Computed values

Q: What does PBE+D3(BJ) give for GaB5N4Sb2 (space group No. 38)?
A: The conventional cell volume is 303.3 Å³ and the number of atoms in the cell is 24.

Task: estimate the r²SCAN result for DyCuS2 (space group No. 62).
Answer: conventional cell volume (16 atoms) 330.1 Å³ and volume per atom 20.63 Å³

Q: What does MACE-MPA-0 (machine-learned potential) give for Mo9PtNiCu (space group No. 99)?
A: The conventional cell volume (12 atoms) is 179.1 Å³.

Task: estimate the LDA result for YScZr (space group No. 156).
Answer: conventional cell volume 72.16 Å³ and number of atoms in the cell 3

Q: What does r²SCAN give for LiYbSe2 (space group No. 194)?
A: The conventional cell volume is 187.0 Å³, the number of atoms in the cell is 8 and the volume per atom is 23.38 Å³.

Q: What does PET-OMAD-S (machine-learned potential) give for RuSn (space group P213)?
A: The conventional cell volume is 134.6 Å³ and the number of formula units Z is 4.

Q: What does r²SCAN give for HgInPS (space group No. 160)?
A: The conventional cell volume (hexagonal axes, 12 atoms) is 310.2 Å³.

Task: estimate the GGA-PBEsol result for In3Ga3PSb5 (space group Pm).
Answer: conventional cell volume (12 atoms) 359.5 Å³ and volume per atom 29.96 Å³

Task: estimate the MS0 result for MgLa3O (space group No. 47).
Answer: conventional cell volume (Z = 1) 135.7 Å³ and volume per atom 27.14 Å³

Task: estimate the r²SCAN result for Ac3Pt5 (space group No. 189).
Answer: conventional cell volume 193.7 Å³ and number of atoms in the cell 8

Q: What does GGA-PBEsol give for KLiTa2O6 (space group No. 65)?
A: The conventional cell volume is 246.8 Å³, the number of formula units Z is 2 and the volume per atom is 12.34 Å³.

Task: estimate the r²SCAN result for Ag2Pd(SO4)2 (space group No. 2).
Answer: conventional cell volume (Z = 1) 184.9 Å³

Q: What does r²SCAN+U give for cesium aluminate (CsAlO2) (space group No. 64)?
A: The conventional cell volume is 593.9 Å³ and the number of formula units Z is 8.

Q: What does PW91 give for magnesium silicide (Mg2Si) (space group No. 225)?
A: The conventional cell volume (12 atoms) is 262.0 Å³ and the volume per atom is 21.84 Å³.

Q: What does HSE06 give for LuSeO3F (space group No. 2) (remark: doubtful)?
A: The conventional cell volume (Z = 2) is 195.3 Å³ and the volume per atom is 16.27 Å³.

Task: estimate the r²SCAN result for Mg2NiIr5B2 (space group No. 127).
Answer: conventional cell volume 252.6 Å³ and number of formula units Z 2

Task: estimate the PET-OMAD-S (machine-learned potential) result for Sc3ZrIr2Rh2 (space group P4mm).
Answer: conventional cell volume (8 atoms) 132.3 Å³

Q: What does r²SCAN give for Y8Si5C (space group No. 82)?
A: The conventional cell volume (28 atoms) is 652.8 Å³.

Task: estimate the r²SCAN result for zinc-blende AlP (space group F-43m).
Answer: conventional cell volume 164.6 Å³ and number of atoms in the cell 8

Task: estimate the LDA result for PbSn (space group No. 13).
Answer: conventional cell volume (Z = 2) 114.6 Å³ and volume per atom 28.66 Å³

Q: What does MACE-MPA-0 (machine-learned potential) give for Sn3Ge2C3 (space group No. 160)?
A: The conventional cell volume (hexagonal axes, 24 atoms) is 425.1 Å³.

Task: estimate the GGA-PBEsol result for C14 Laves phase TiFe2.
Answer: conventional cell volume 143.6 Å³ and number of formula units Z 4

Task: estimate the MACE-MPA-0 (machine-learned potential) result for TlSbO3 (space group No. 148).
Answer: conventional cell volume (hexagonal axes) 455.3 Å³ and number of atoms in the cell 30

Q: What does r²SCAN give for CaV2P2 (space group No. 139)?
A: The conventional cell volume (10 atoms) is 169.8 Å³ and the volume per atom is 16.98 Å³.

Q: What does GGA-PBE give for CsRbBr8 (space group No. 7)?
A: The conventional cell volume is 826.2 Å³ and the number of formula units Z is 2.

Q: What does r²SCAN give for Ta3Te (space group No. 63)?
A: The conventional cell volume (Z = 8) is 784.3 Å³.

Task: estimate the r²SCAN result for YFeGa (space group C2/m).
Answer: conventional cell volume (Z = 4) 233.2 Å³

Q: What does MACE-MPA-0 (machine-learned potential) give for ZrNb7N8 (space group Pmmm)?
A: The conventional cell volume is 179.7 Å³, the number of atoms in the cell is 16 and the volume per atom is 11.23 Å³.

Task: estimate the r²SCAN+rVV10 result for Ti12GeW2O32 (space group No. 5).
Answer: conventional cell volume 980.4 Å³, number of formula units Z 2 and volume per atom 10.43 Å³

Task: estimate the r²SCAN result for Ta6CN2 (space group P-31c).
Answer: conventional cell volume 242.4 Å³ and number of atoms in the cell 18

Q: What does PET-OMat-S (machine-learned potential) give for LaYAuPd (space group No. 216)?
A: The conventional cell volume (16 atoms) is 390.5 Å³.

Q: What does PET-OMat-S (machine-learned potential) give for ilmenite-type lithium niobate?
A: The conventional cell volume (hexagonal axes, 30 atoms) is 348.5 Å³.